DFT results

r²SCAN+SOC predicts that holes in SrCu2O2 (I41/amd) has a thermopower S with 1e+18 carriers/cm³ at 300 K of 634 μV/K, a thermopower S with 1e+19 carriers/cm³ at 300 K of 437 μV/K, a thermopower S with 1e+20 carriers/cm³ at 300 K of 246 μV/K and a thermopower S with 1e+21 carriers/cm³ at 300 K of 91 μV/K. r²SCAN+SOC gives electron transport in YbAuSb (P6$_3$mc) (remark: The undoped crystal's own electrons and holes change the coefficient by 10 μV/K or more up to 10²¹ per cm³ at 300 K, up to 10²¹ at 600 K and up to 10²¹ at 900 K, and the second set's often at heavier doping and lower temperature too. Those values hang on the overlap, and on giving electrons and holes the same relaxation time. r2SCAN can close a real gap) a thermopower S with 1e+18 carriers/cm³ at 300 K of -61 μV/K, a thermopower S with 1e+19 carriers/cm³ at 300 K of -61 μV/K, a thermopower S with 1e+20 carriers/cm³ at 300 K of -62 μV/K and a thermopower S with 1e+21 carriers/cm³ at 300 K of -55 μV/K. HSE predicts that electron transport in ErCl$_3$ (C2/m) has a thermopower S with 1e+18 carriers/cm³ at 300 K of -599 μV/K, a thermopower S with 1e+19 carriers/cm³ at 300 K of -403 μV/K, a thermopower S with 1e+20 carriers/cm³ at 300 K of -226 μV/K and a thermopower S with 1e+21 carriers/cm³ at 300 K of -82 μV/K. r²SCAN+SOC gives electron transport in NaLi$_3$Si$_6$ (Pnma) (remark: The undoped crystal's own electrons and holes change the coefficient by 10 μV/K or more up to 10¹⁸ per cm³ at 300 K, up to 10¹⁹ at 600 K and up to 10²⁰ at 900 K, and the second set's often at heavier doping and lower temperature too. Those values, of which some even have their sign reversed, hang on the gap, and on giving electrons and holes the same relaxation time. r2SCAN usually makes a gap too narrow. HSE06 gives these bands a gap of 0.47 eV) a thermopower S with 1e+18 carriers/cm³ at 300 K of -499 μV/K, a thermopower S with 1e+19 carriers/cm³ at 300 K of -376 μV/K, a thermopower S with 1e+20 carriers/cm³ at 300 K of -184 μV/K and a thermopower S with 1e+21 carriers/cm³ at 300 K of -49 μV/K. HSE06+SOC predicts that electron transport in Cs$_2$In$_3$ (I4/mmm) has a thermopower S with 1e+18 carriers/cm³ at 300 K of -305 μV/K, a thermopower S with 1e+19 carriers/cm³ at 300 K of -177 μV/K, a thermopower S with 1e+20 carriers/cm³ at 300 K of -48 μV/K and a thermopower S with 1e+21 carriers/cm³ at 300 K of -26 μV/K. r²SCAN+SOC predicts that electrons in chalcopyrite AgGaS2 (I-42d) has a thermopower S with 1e+18 carriers/cm³ at 300 K of -278 μV/K, a thermopower S with 1e+19 carriers/cm³ at 300 K of -110 μV/K and a thermopower S with 1e+20 carriers/cm³ at 300 K of -30 μV/K. HSE06+SOC gives electrons in Ba3Mo2O9 (R-3c) a thermopower S with 1e+18 carriers/cm³ at 300 K of -725 μV/K, a thermopower S with 1e+19 carriers/cm³ at 300 K of -526 μV/K, a thermopower S with 1e+20 carriers/cm³ at 300 K of -327 μV/K and a thermopower S with 1e+21 carriers/cm³ at 300 K of -119 μV/K. HSE06+SOC gives p-type conduction in CsNb(PO$_4$)$_2$ (C2/m) (remark: The holes are so heavy that they may hop rather than move in bands, which the calculation assumes) a thermopower S with 1e+18 carriers/cm³ at 300 K of 711 μV/K, a thermopower S with 1e+19 carriers/cm³ at 300 K of 513 μV/K, a thermopower S with 1e+20 carriers/cm³ at 300 K of 314 μV/K and a thermopower S with 1e+21 carriers/cm³ at 300 K of 118 μV/K. r²SCAN+SOC predicts that p-type conduction in As$_5$Te$_7$I (Cm) (remark: The undoped crystal's own electrons and holes change the coefficient by 10 μV/K or more up to 10¹⁹ per cm³ at 600 K and up to 10²⁰ at 900 K, and the second set's often at heavier doping and lower temperature too. Those values, of which some even have their sign reversed, hang on the gap, and on giving electrons and holes the same relaxation time. r2SCAN usually makes a gap too narrow. HSE06 gives these bands a gap of 0.57 eV) has a thermopower S with 1e+18 carriers/cm³ at 300 K of 542 μV/K, a thermopower S with 1e+19 carriers/cm³ at 300 K of 350 μV/K, a thermopower S with 1e+20 carriers/cm³ at 300 K of 173 μV/K and a thermopower S with 1e+21 carriers/cm³ at 300 K of 27 μV/K. r²SCAN+SOC gives p-type conduction in GeOF$_2$ (Pnna) (remark: The holes are so heavy that they may hop rather than move in bands, which the calculation assumes) a thermopower S with 1e+18 carriers/cm³ at 300 K of 844 μV/K, a thermopower S with 1e+19 carriers/cm³ at 300 K of 646 μV/K, a thermopower S with 1e+20 carriers/cm³ at 300 K of 447 μV/K and a thermopower S with 1e+21 carriers/cm³ at 300 K of 249 μV/K. HSE06+SOC gives electron transport in SiSe$_2$ (I4/mcm) a thermopower S with 1e+18 carriers/cm³ at 300 K of -418 μV/K, a thermopower S with 1e+19 carriers/cm³ at 300 K of -227 μV/K, a thermopower S with 1e+20 carriers/cm³ at 300 K of -76 μV/K and a thermopower S with 1e+21 carriers/cm³ at 300 K of -58 μV/K. r²SCAN+SOC predicts that electron transport in Ca$_2$Pd(PO$_4$)$_2$ (C2/m) has a thermopower S with 1e+18 carriers/cm³ at 300 K of -738 μV/K, a thermopower S with 1e+19 carriers/cm³ at 300 K of -540 μV/K, a thermopower S with 1e+20 carriers/cm³ at 300 K of -340 μV/K and a thermopower S with 1e+21 carriers/cm³ at 300 K of -133 μV/K. r²SCAN+SOC gives p-type conduction in Lu(SeO$_3$)F (P2$_1$/m) a thermopower S with 1e+18 carriers/cm³ at 300 K of 690 μV/K, a thermopower S with 1e+19 carriers/cm³ at 300 K of 491 μV/K, a thermopower S with 1e+20 carriers/cm³ at 300 K of 294 μV/K and a thermopower S with 1e+21 carriers/cm³ at 300 K of 111 μV/K. HSE06+SOC gives p-type conduction in Nb$_2$Rh$_2$InSb (I-42d) a thermopower S with 1e+18 carriers/cm³ at 300 K of 398 μV/K, a thermopower S with 1e+19 carriers/cm³ at 300 K of 215 μV/K, a thermopower S with 1e+20 carriers/cm³ at 300 K of 97 μV/K and a thermopower S with 1e+21 carriers/cm³ at 300 K of 32 μV/K. HSE06+SOC gives electron transport in NaTlO$_2$ (R-3m) a thermopower S with 1e+18 carriers/cm³ at 300 K of -328 μV/K, a thermopower S with 1e+19 carriers/cm³ at 300 K of -147 μV/K and a thermopower S with 1e+20 carriers/cm³ at 300 K of -40 μV/K. HSE06+SOC predicts that p-type conduction in Cu$_2$SiSe$_3$ (Cmc2$_1$) has a thermopower S with 1e+18 carriers/cm³ at 300 K of 550 μV/K, a thermopower S with 1e+19 carriers/cm³ at 300 K of 355 μV/K, a thermopower S with 1e+20 carriers/cm³ at 300 K of 181 μV/K and a thermopower S with 1e+21 carriers/cm³ at 300 K of 60 μV/K. r²SCAN+SOC gives electron transport in CdIn$_2$S$_4$ (Fd-3m) a thermopower S with 1e+18 carriers/cm³ at 300 K of -248 μV/K, a thermopower S with 1e+19 carriers/cm³ at 300 K of -90 μV/K and a thermopower S with 1e+20 carriers/cm³ at 300 K of -24 μV/K. HSE06+SOC predicts that p-type conduction in MgAl$_2$Se$_4$ (I-4) has a thermopower S with 1e+18 carriers/cm³ at 300 K of 635 μV/K, a thermopower S with 1e+19 carriers/cm³ at 300 K of 438 μV/K, a thermopower S with 1e+20 carriers/cm³ at 300 K of 250 μV/K and a thermopower S with 1e+21 carriers/cm³ at 300 K of 106 μV/K. HSE06+SOC predicts that electron transport in ZrP$_2$ (Pnma) has a thermopower S with 1e+20 carriers/cm³ at 300 K of -1 μV/K and a thermopower S with 1e+21 carriers/cm³ at 300 K of 0 μV/K. HSE06+SOC gives electron transport in CsGa$_3$ (I-4m2) a thermopower S with 1e+18 carriers/cm³ at 300 K of -442 μV/K, a thermopower S with 1e+19 carriers/cm³ at 300 K of -250 μV/K, a thermopower S with 1e+20 carriers/cm³ at 300 K of -102 μV/K and a thermopower S with 1e+21 carriers/cm³ at 300 K of -30 μV/K. r²SCAN+SOC predicts that p-type conduction in CaInAlF$_6$ (P312) has a thermopower S with 1e+18 carriers/cm³ at 300 K of 645 μV/K, a thermopower S with 1e+19 carriers/cm³ at 300 K of 448 μV/K, a thermopower S with 1e+20 carriers/cm³ at 300 K of 257 μV/K and a thermopower S with 1e+21 carriers/cm³ at 300 K of 111 μV/K. r²SCAN+SOC gives electron transport in Ga$_4$Sb$_3$As (I-42m) (remark: The undoped crystal's own electrons and holes change the coefficient by 10 μV/K or more up to 10¹⁸ per cm³ at 600 K and up to 10¹⁹ at 900 K, and the second set's often at heavier doping and lower temperature too. Those values hang on the gap, and on giving electrons and holes the same relaxation time. r2SCAN usually makes a gap too narrow. HSE06 gives these bands a gap of 0.73 eV) a thermopower S with 1e+18 carriers/cm³ at 300 K of -232 μV/K, a thermopower S with 1e+19 carriers/cm³ at 300 K of -126 μV/K and a thermopower S with 1e+20 carriers/cm³ at 300 K of -52 μV/K. HSE06+SOC predicts that electrons in LaPdSbO6 (P312) has a thermopower S with 1e+18 carriers/cm³ at 300 K of -660 μV/K, a thermopower S with 1e+19 carriers/cm³ at 300 K of -462 μV/K, a thermopower S with 1e+20 carriers/cm³ at 300 K of -272 μV/K and a thermopower S with 1e+21 carriers/cm³ at 300 K of -116 μV/K. HSE06+SOC gives p-type conduction in Ca$_7$H$_{12}$Cl$_2$ (P-6) a thermopower S with 1e+18 carriers/cm³ at 300 K of 744 μV/K, a thermopower S with 1e+19 carriers/cm³ at 300 K of 545 μV/K, a thermopower S with 1e+20 carriers/cm³ at 300 K of 347 μV/K and a thermopower S with 1e+21 carriers/cm³ at 300 K of 151 μV/K. r²SCAN+SOC predicts that electron transport in LiSrBS$_3$ (Pnma) has a thermopower S with 1e+18 carriers/cm³ at 300 K of -510 μV/K, a thermopower S with 1e+19 carriers/cm³ at 300 K of -315 μV/K, a thermopower S with 1e+20 carriers/cm³ at 300 K of -140 μV/K and a thermopower S with 1e+21 carriers/cm³ at 300 K of -50 μV/K. HSE06+SOC gives p-type conduction in BaTeSe (Imm2) a thermopower S with 1e+20 carriers/cm³ at 300 K of -4 μV/K. r²SCAN+SOC predicts that holes in Ag2ZnIn2S5 (Cm) (remark: The undoped crystal's own electrons and holes change the coefficient by 10 μV/K or more up to 10¹⁸ per cm³ at 600 K and up to 10¹⁹ at 900 K, and the second set's often at heavier doping and lower temperature too. Those values, of which some even have their sign reversed, hang on the gap, and on giving electrons and holes the same relaxation time. r2SCAN usually makes a gap too narrow. HSE06 gives these bands a gap of 1.25 eV) has a thermopower S with 1e+18 carriers/cm³ at 300 K of 536 μV/K, a thermopower S with 1e+19 carriers/cm³ at 300 K of 338 μV/K, a thermopower S with 1e+20 carriers/cm³ at 300 K of 144 μV/K and a thermopower S with 1e+21 carriers/cm³ at 300 K of 25 μV/K. HSE06+SOC gives p-type conduction in 3R-WSe$_2$ a thermopower S with 1e+18 carriers/cm³ at 300 K of 504 μV/K, a thermopower S with 1e+19 carriers/cm³ at 300 K of 313 μV/K, a thermopower S with 1e+20 carriers/cm³ at 300 K of 156 μV/K and a thermopower S with 1e+21 carriers/cm³ at 300 K of 32 μV/K. HSE06+SOC gives electrons in (NH4)2NaGaF6 (Fm-3m) a thermopower S with 1e+18 carriers/cm³ at 300 K of -414 μV/K, a thermopower S with 1e+19 carriers/cm³ at 300 K of -223 μV/K and a thermopower S with 1e+20 carriers/cm³ at 300 K of -74 μV/K. r²SCAN+SOC predicts that p-type conduction in SrCa$_3$S$_4$ (Cmmm) has a thermopower S with 1e+18 carriers/cm³ at 300 K of 531 μV/K, a thermopower S with 1e+19 carriers/cm³ at 300 K of 336 μV/K, a thermopower S with 1e+20 carriers/cm³ at 300 K of 163 μV/K and a thermopower S with 1e+21 carriers/cm³ at 300 K of 60 μV/K. r²SCAN+SOC predicts that p-type conduction in monoclinic SrAl$_2$Si$_2$O$_8$ (C2/c) (remark: The holes are so heavy that they may hop rather than move in bands, which the calculation assumes) has a thermopower S with 1e+18 carriers/cm³ at 300 K of 742 μV/K, a thermopower S with 1e+19 carriers/cm³ at 300 K of 543 μV/K, a thermopower S with 1e+20 carriers/cm³ at 300 K of 344 μV/K and a thermopower S with 1e+21 carriers/cm³ at 300 K of 136 μV/K. r²SCAN+SOC gives electron transport in In$_2$TiO$_5$ (Cmcm) a thermopower S with 1e+18 carriers/cm³ at 300 K of -541 μV/K, a thermopower S with 1e+19 carriers/cm³ at 300 K of -345 μV/K, a thermopower S with 1e+20 carriers/cm³ at 300 K of -163 μV/K and a thermopower S with 1e+21 carriers/cm³ at 300 K of -43 μV/K.